MACE-MPA-0 (machine-learned potential) run on Sr4N2BrI (space group R-3m, no. 166) finished: unit cell volume (hexagonal axes, 24 atoms) = 625.5 Å³
r2SCAN run on Hg4MgSe2Te3 (space group R3m, no. 160) finished: unit cell volume (hexagonal axes) = 984.0 Å³, number of atoms in the cell = 30, volume per atom = 32.80 Å³
GAM run on Zn2MgTe3 (space group Imm2, no. 44) finished: unit cell volume = 393.4 Å³, number of atoms in the cell = 12
r2SCAN run on ε-NbN (space group P63/mmc, no. 194) finished: unit cell volume = 86.96 Å³, number of atoms in the cell = 8, volume per atom = 10.87 Å³
r2SCAN run on Fe3Co5Si6 (space group P-1) finished: unit cell volume (Z = 1) = 147.3 Å³
PET-OMat-S (machine-learned potential) run on TaNb3As2N2 (space group Pmm2) finished: unit cell volume = 115.3 Å³, number of atoms in the cell = 8
HSE06 run on AlGaIn3Sb5 (space group R3m, no. 160) finished: unit cell volume (hexagonal axes) = 979.6 Å³, number of formula units Z = 3, volume per atom = 32.65 Å³
PBE run on NiZrSi (space group Pnma, no. 62) finished: unit cell volume = 180.7 Å³, number of atoms in the cell = 12
PBEsol run on Tl4SbBi3 (space group P-43m, no. 215) finished: unit cell volume (8 atoms) = 314.8 Å³, volume per atom = 39.36 Å³
MACE-MPA-0 (machine-learned potential) run on LiAuO (space group Fddd) finished: unit cell volume = 632.2 Å³, number of formula units Z = 16, volume per atom = 13.17 Å³
r2SCAN run on Rh4SbTe3 (space group P-6m2, no. 187) finished: unit cell volume (8 atoms) = 158.1 Å³
LDA run on perovskite CaCsCl3 finished: unit cell volume = 144.4 Å³, number of atoms in the cell = 5, volume per atom = 28.89 Å³